{"formula": "Heusler MnRu2Si", "sg": "Fm-3m", "xc": "GGA-PBE", "unit cell volume (16 atoms) [Å³]": 206.4}
{"formula": "orthorhombic CeNd2O7Ti", "sg": "Cmc2_1", "xc": "r²SCAN", "unit cell volume [Å³]": 601.5, "number of atoms in the cell": 44}
{"formula": "trigonal AgCdCl6Rh", "sg": "P-31c", "xc": "r²SCAN", "cell volume (18 atoms) [Å³]": 416.0}
{"formula": "monoclinic NiO6TiY2", "sg": "P2_1/c", "xc": "PBE+U", "cell volume [Å³]": 229.4, "number of formula units Z": 2}
{"formula": "orthorhombic Ag2Mo3Si5", "sg": "Cccm", "xc": "r²SCAN", "unit cell volume (80 atoms) [Å³]": 1330}
{"formula": "hexagonal dinickel germanide", "sg": "P6_3/mmc", "xc": "r²SCAN", "conventional cell volume [Å³]": 69.08, "number of formula units Z": 2, "volume per atom [Å³]": 11.51}
{"formula": "SnBr4", "sg": "I-42m", "xc": "PET-OMat-S+D3(BJ) (machine-learned potential)", "conventional cell volume (10 atoms) [Å³]": 367.9}
{"formula": "orthorhombic CoPtSi2", "sg": "Pmc2_1", "xc": "PET-OMat-S (machine-learned potential)", "unit cell volume (Z = 2) [Å³]": 107.6}
{"formula": "rhombohedral potassium metaborate", "sg": "R-3c", "xc": "r2SCAN+rVV10", "volume of the unit cell (hexagonal axes) [Å³]": 992.2, "number of atoms in the cell": 72, "volume per atom [Å³]": 13.78}
{"formula": "hcp metallic silver", "sg": "P6_3/mmc", "xc": "AM05", "unit cell volume [Å³]": 33.34, "number of atoms in the cell": 2}
{"formula": "cubic S15SeZn16", "sg": "I-43m", "xc": "r²SCAN", "cell volume V [Å³]": 1264, "number of formula units Z": 2}
{"formula": "monoclinic Co3Ge4HfPd3", "sg": "Pm", "xc": "PET-OMat-S (machine-learned potential)", "conventional cell volume [Å³]": 161.9, "number of formula units Z": 1}
{"formula": "monoclinic La4NiSb5", "sg": "P2_1/c", "xc": "r2SCAN+rVV10", "conventional cell volume [Å³]": 2450, "number of formula units Z": 8}
{"formula": "cubic CPbY3", "sg": "Pm-3m", "xc": "GGA-PBE", "unit cell volume (Z = 1) [Å³]": 118.9}
{"formula": "triclinic Cl5N2P", "sg": "P1", "xc": "r2SCAN+D3(BJ)", "volume of the conventional unit cell (Z = 1) [Å³]": 207.6}
{"formula": "tetragonal elemental sulfur", "sg": "I4/mmm", "xc": "rVV10", "conventional cell volume [Å³]": 91.33, "number of atoms in the cell": 4}
{"formula": "rhombohedral AgC4NaSr", "sg": "R3m", "xc": "r²SCAN", "unit cell volume (hexagonal axes, 21 atoms) [Å³]": 508.4}
{"formula": "trigonal Br6LiPuSr", "sg": "P-31c", "xc": "r2SCAN+U", "volume of the conventional unit cell [Å³]": 598.0, "number of formula units Z": 2}
{"formula": "monoclinic MgO4Ru", "sg": "P2/c", "xc": "r²SCAN", "conventional cell volume (Z = 2) [Å³]": 128.6}
{"formula": "tetragonal Ni2ScSi2", "sg": "I4/mmm", "xc": "GGA-PBEsol", "cell volume V [Å³]": 135.4, "number of atoms in the cell": 10, "volume per atom [Å³]": 13.54}
{"formula": "orthorhombic Bi2In3O4Sc", "sg": "Amm2", "xc": "SevenNet-0 (machine-learned potential)", "volume of the unit cell [Å³]": 394.5, "number of atoms in the cell": 20}
{"formula": "orthorhombic K2NbS6Ta", "sg": "Pmm2", "xc": "SevenNet-0 (machine-learned potential)", "remark": "doubtful: it relaxed to a cell whose proportions differ from the given one's by over 8%", "cell volume V [Å³]": 268.9, "number of atoms in the cell": 10}
{"formula": "monoclinic F7Mn2Mo", "sg": "C2", "xc": "r2SCAN+U", "unit cell volume [Å³]": 540.4, "number of formula units Z": 4, "volume per atom [Å³]": 13.51}
{"formula": "half-Heusler HfIrSb", "xc": "r2SCAN+rVV10", "volume of the conventional unit cell [Å³]": 247.6, "number of formula units Z": 4, "volume per atom [Å³]": 20.63}
{"formula": "trigonal Ba3Cu2Mg2P4", "sg": "P-3m1", "xc": "HSE", "unit cell volume (11 atoms) [Å³]": 265.9}
{"formula": "orthorhombic Ir2Ta3Zr3", "sg": "Pmm2", "xc": "HSE", "unit cell volume [Å³]": 144.7, "number of atoms in the cell": 8}
{"formula": "hexagonal Li3Si", "sg": "P6_3/mmc", "xc": "r²SCAN", "conventional cell volume (Z = 2) [Å³]": 122.6, "volume per atom [Å³]": 15.33}
{"formula": "HoTiTaO6", "sg": "P21/c", "xc": "r2SCANh", "volume of the unit cell (36 atoms) [Å³]": 415.8}
{"formula": "tetragonal Mg5Zr3", "sg": "I4/mmm", "xc": "GGA-PBEsol", "unit-cell volume [Å³]": 344.7, "number of formula units Z": 2, "volume per atom [Å³]": 21.54}
{"formula": "monoclinic CFe2InMn", "sg": "C2/m", "xc": "r²SCAN", "unit cell volume (Z = 2) [Å³]": 126.5, "volume per atom [Å³]": 12.65}
{"formula": "rhombohedral BiNaSeTe", "sg": "R3m", "xc": "GGA-PBEsol", "volume of the unit cell (hexagonal axes) [Å³]": 349.1, "number of formula units Z": 3}
{"formula": "tetragonal As8In7S32Ti", "sg": "I-4", "xc": "r2SCAN+rVV10", "cell volume (Z = 2) [Å³]": 2423, "volume per atom [Å³]": 25.24}